According to a calculation of masses (PBEsol's bands fitted to HSE06's, with spin-orbit coupling), MgAl₃Te₄I [R3m] (carriers: electrons) has a smallest HSE06-calculated vertical energy difference between the electron band and the next band near the CB edge of 0.30 eV and a HSE06 minimum same-k energy spacing from the lowest conduction band to the next near the conduction band minimum (up to 5 eV) of 0.3 eV.